DFT results

[SevenNet-0+D3(BJ) (machine-learned potential)] ordered Cd0.5Zn0.5PS3 (C2, monoclinic), two-dimensional crystal, number of layers: 2: cleaving energy = 0.30 J m-2
[DFT-r2SCAN] ordered Ba0.5Sr0.5VO3 (P63/mmc, hexagonal): total magnetic moment per atom = 0.00 μB per atom
[DFT-r2SCAN] CuPdO2 (I4122, tetragonal): mass per unit volume = 7.24 g/cm3, energy above the convex hull of competing phases = -28 meV per atom, E_coh = 4.13 eV/atom
[r2SCAN+rVV10] NaPd3H2 (P-3m1, trigonal): total magnetic moment per atom = 0.00 μB per atom
[PBE] copper Σ5(210) tilt boundary with oxygen and zirconium impurities: interfacial separation energy = 1.70 J m-2, E_seg = -2.23 eV per solute, grain boundary expansion = 1.21 Å
[r2SCAN+rVV10] CeTiO4 (I41/amd): total magnetic moment per atom = 0.00 μB per atom
[DFT-PBE] layered alpha-LiAlO2, at p = 4.5 GPa: calculated E_gap = 6.45 eV
[TPSS] CaCl2 (Fm-3m, cubic): calculated minimum direct energy gap = 5.243 eV; vs lab value: CaCl2 (Pnnm): band gap = 10.5 eV (single crystal, XPS and quantum yield)
[DFT-PBE] alpha-KTe: mass per unit volume = 3.15 g/cm3, energy above the convex hull of competing phases = -6 meV per atom, E_coh = 2.49 eV/atom
[DFT-r2SCAN] PdAu2Bi3 (P63mc): bulk modulus K = 81 GPa
[DFT-PBEsol] wurtzite GaN (P63mc, hexagonal), (0001)-plane biaxial strain: -3%: cell length a = 3.087 Å, unit-cell edge length c = 5.265 Å, mass per unit volume = 6.398 g/cm3, mean nearest-neighbor separation = 1.913 Å, minimum first-shell coordination distance d_min of Ga = 1.913 Å, longest Ga–X distance (X = first-shell neighbor) = 1.939 Å; vs lab value: unstrained GaN (P63mc): a = 3.18, c = 5.16 Å; unstrained GaN (wurtzite, P63mc): density = 6.15 g/cm³ (300 K)
[DFT-r2SCAN] Nb4VGeB2 (I4/mcm): total magnetic moment per atom = 0.00 μB per atom